Computed values

* SrGeO3 (P-1), electrons: hybrid DFT (HSE06) Seebeck coefficient (1e+18 cm⁻³ doping, 900 K) -527 μV/K, Seebeck coefficient (1e+19 cm⁻³ doping, 900 K) -330 μV/K, Seebeck coefficient (1e+20 cm⁻³ doping, 900 K) -150 μV/K
* Zn₂FeRh₃O₈ (R-3m, #166): r²SCAN+U average electron effective mass 14.00 m_e